Co5Ta2Si2O14 [P-1] by r²SCAN+U+rVV10 -> conventional cell volume (46 atoms) 540.5 Å³
Ti2N [R-3m] by PBE -> conventional cell volume (hexagonal axes, 9 atoms) 113.2 Å³, volume per atom 12.58 Å³
Co3PtPd [R3m] by SevenNet-0 (machine-learned potential) -> conventional cell volume (hexagonal axes) 196.4 Å³, number of atoms in the cell 15, volume per atom 13.09 Å³
CdBiO2I [I4mm] by MACE-MPA-0 (machine-learned potential) -> conventional cell volume 214.8 Å³, number of formula units Z 2
RbPrSe4 [I4/mcm] by r²SCAN+rVV10 -> conventional cell volume 704.2 Å³, number of atoms in the cell 24
Cd4HgTe5 [R3m] by PBEsol -> conventional cell volume (hexagonal axes) 1029 Å³, number of formula units Z 3, volume per atom 34.30 Å³
Ba2CaHf3O9 [P4/mmm] by MACE-MPA-0 (machine-learned potential) -> conventional cell volume (15 atoms) 217.6 Å³
KHF2 [P63/mmc] by SevenNet-0 (machine-learned potential) -> conventional cell volume (8 atoms) 142.8 Å³
NaLaAg2Zn2 [Cm] by PBEsol -> conventional cell volume 255.4 Å³, number of formula units Z 2
epsilon-FeSi-type nickel monosilicide by PBE -> conventional cell volume (Z = 4) 92.31 Å³
diopside (calcium magnesium disilicate) [C2/c] by LDA -> conventional cell volume 425.6 Å³, number of formula units Z 4
fluorite-type PtAl2 [Fm-3m] by revPBE -> conventional cell volume 213.9 Å³, number of formula units Z 4
ZrAgSn [F-43m] by rev-vdW-DF2 -> conventional cell volume (Z = 4) 272.3 Å³, volume per atom 22.69 Å³
BaAl4 [I4/mmm] by SCAN -> conventional cell volume (10 atoms) 234.1 Å³, volume per atom 23.41 Å³
hexagonal rubidium trichloromanganate [P6_3/mmc] by r²SCAN+rVV10 -> conventional cell volume 759.3 Å³, number of atoms in the cell 30
CdO (cadmium monoxide) [Pm-3n] by BLYP -> conventional cell volume (Z = 6) 259.9 Å³, volume per atom 21.66 Å³
MnRuAs4 [P2/m] by MACE-MPA-0 (machine-learned potential) -> conventional cell volume 101.4 Å³, number of atoms in the cell 6
TaP (tantalum monophosphide) [P6_3/mmc] by MACE-MPA-0 (machine-learned potential) -> conventional cell volume 121.1 Å³, number of formula units Z 4, volume per atom 15.14 Å³
Y2Ag2Ga3 [C2/m] by SG4 -> conventional cell volume 273.9 Å³, number of atoms in the cell 14
HfSn2O6 [P42/mnm] by r2SCAN -> conventional cell volume (18 atoms) 221.0 Å³, volume per atom 12.28 Å³
Ag4CuNiIn2 [Pmm2] by PBE -> conventional cell volume 137.4 Å³, number of atoms in the cell 8
β-Mg2P2O7 [C2/m] by r2SCAN -> conventional cell volume 234.6 Å³, number of formula units Z 2
NiSbTe [P3m1] by BEEF-vdW -> conventional cell volume (3 atoms) 71.76 Å³
InSbF6 [R-3] by mBEEF -> conventional cell volume (hexagonal axes, 24 atoms) 407.3 Å³